{"formula": "BeGeN2", "sg": "#33", "case": "antisite germanium on the beryllium sublattice", "xc": "r²SCAN with HSE06 band edges", "remark": "further charges may be stable", "zero phonon line (hole capture at charge 0) [eV]": 3.72, "mean phonon energy (hole capture at charge 0) [meV]": 69, "emission peak if radiative (hole capture at charge 0) [eV]": 2.51}
{"formula": "1T-platinum disulfide", "sg": "#164", "case": "sulfur-site chlorine", "xc": "r²SCAN+rVV10 with HSE06 band edges", "zero phonon line (hole capture at charge 0) [eV]": 0.68, "relaxation energy (hole capture at charge 0) [eV]": 0.26, "mean phonon energy (hole capture at charge 0) [meV]": 25, "lower bound on the Huang Rhys factor (hole capture at charge 0)": 10.2, "classical barrier to nonradiative capture (hole capture at charge 0) [eV]": 0.18, "emission peak if radiative (hole capture at charge 0) [eV]": 0.43}